Computed values

| compound | symmetry | case | functional | remark | result |
|---|---|---|---|---|---|
| vlodavetsite (Ca2Al(SO4)2ClF2·4H2O) | - | (101) slab, half a layer of Cl termination above H, from the bulk band edges | r2SCAN | - | surface electron affinity 1.5 eV |
| ordered In0.5Ga0.5S0.5Se0.5 | P63mc, no. 186 | - | r2SCAN+D3(BJ) | - | lowest optical phonon at the zone centre (negative if imaginary) 18.17 cm⁻¹ |
| CsP7 | Pbcm, no. 57 | for T = 300 K | r2SCAN+rVV10 | - | lattice thermal conductivity (a) 0.53 W/(m K); lattice thermal conductivity (b) 0.48 W/(m K); lattice thermal conductivity (c) 2.1 W/(m K) |
| RhSbSe | P213 | electrons | HSE06 + SOC | - | highest power factor over relaxation time (300 K) 19 ×10¹⁰ W/(m K² s); highest power factor over relaxation time (600 K) 56 ×10¹⁰ W/(m K² s); highest power factor over relaxation time (900 K) 89 ×10¹⁰ W/(m K² s) |
| Sc2HfN | Immm | - | PBEsol | - | lowest optical phonon at the zone centre (negative if imaginary) 159.4 cm⁻¹; electron-phonon coupling constant λ 0.358; electrons' mean free path at 300 K 4.239 nm |
| KV2O4(IO3)3 | Ima2, no. 46 | - | r2SCAN | - | calculated least direct gap 1.86 eV |
| BaSr2RhO5 | Immm, no. 71 | - | r2SCAN | - | elastic constant (C44) 69.1 GPa; elastic constant (C55) 56.5 GPa; elastic constant (C66) 31.6 GPa |
| SrSnO3 | Cmcm, no. 63 | oxygen interstitial | HSE06 | further charges may be stable | transition level above valence band (+1/0) 1.02 eV; transition level below conduction band (+1/0) 3.11 eV; transition level above valence band (0/-2) 3.82 eV; transition level below conduction band (0/-2) 0.31 eV |
| CuUCl6 | Cm, no. 8 | - | r2SCAN+rVV10 | - | electron mass (along a) 12 m_e |
| ScPtBi | F-43m, no. 216 | - | r2SCAN | - | net moment 0.0 μB per atom |
| Ba2TiS3Se | Immm, no. 71 | (010) slab, film thickness 7.3 Å | PBEsol | - | surface electron affinity 4.3 eV |
| BaTeO3 | P21/m, no. 11 | chlorine replacing oxygen, at (0.85, 0.25, 0.89), Wyckoff 2e, for the growth condition that minimizes the defect's E_f | r2SCAN with HSE06 band edges | further charges may be stable | formation energy with Fermi level in mid gap 0.87 eV |
| AuVO3 | Imma, no. 74 | - | r2SCAN | - | net moment 0.0 μB per atom |
| NdIrSi | P213, no. 198 | - | r2SCAN | - | shear modulus 20.1 GPa; Young's modulus 57.3 GPa; Poisson ratio 0.43; density 9.54 g/cm³; hydrostatic bulk modulus 130 GPa; universal anisotropy index 2.7 |
| BaTe2O6 | Cmcm, no. 63 | barium vacancy defect, under the most favorable growth conditions for the defect | r2SCAN with HSE06 band edges | further charges may be stable | formation energy with Fermi level at valence band top (charge +2) 2.15 eV; formation energy with Fermi level at valence band top (charge +1) 2.82 eV; formation energy with Fermi level at valence band top (charge 0) 3.52 eV; formation energy with Fermi level at valence band top (charge -1) 4.48 eV; formation energy with Fermi level at valence band top (charge -2) 5.51 eV |
| CaMg2CrN4 | Pmn21, no. 31 | - | HSE06 | - | calculated band gap 2.9 eV |
| Sc6AsN2S3 | C2/m | - | r2SCAN | - | elastic constant (C11) 211 GPa; elastic constant (C12) 48.8 GPa; elastic constant (C13) 71.0 GPa; elastic constant (C22) 238 GPa; elastic constant (C23) 78.4 GPa; elastic constant (C33) 212 GPa |
| C13H14BrNO3S | P-1 | - | r2SCAN+rVV10 | - | calculated band gap 4.2 eV |
| CaPd2Zn2 | I4/mmm | - | r2SCAN | - | interband ε2 (3 eV) 7.3; interband ε2 (5 eV) 4.3 |
| SrLaCrRuO6 | P2, no. 3 | - | r2SCAN | - | density 6.62 g/cm³; energy above competing phases 16 meV/atom; cohesive energy 5.86 eV/atom |
| KCoO2 | P4/nmm, no. 129 | biaxially strained by +2% in the (001) plane | HSE06 | not the ground state; doubtful: two programs disagree under PBEsol | lowest optical phonon at the zone centre (negative if imaginary) 102.7 cm⁻¹ |
| TiVN2 | P4/mmm | - | r2SCAN | - | reflectance (450 nm) 41 %; reflectance (550 nm) 60 %; reflectance (633 nm) 67 %; reflectance (650 nm) 68 % |
| CH3O3 | P21/c, no. 14 | - | r2SCAN+rVV10 | - | electrons per atom (filled shells, C 2p) 1.9; band centre from the valence band top (filled shells, C 2p) -6.31 eV; electrons per atom (filled shells, H 1s) 0.4; band centre from the valence band top (filled shells, H 1s) -7.08 eV; electrons per atom (filled shells, O 2p) 4.8; band centre from the valence band top (filled shells, O 2p) -3.57 eV |
| Ti4FeCo | P4/mmm | - | r2SCAN | - | resistivity times mean free path along worst axis 14.5 ×10⁻¹⁶ Ω m²; spin polarisation of current 10 % |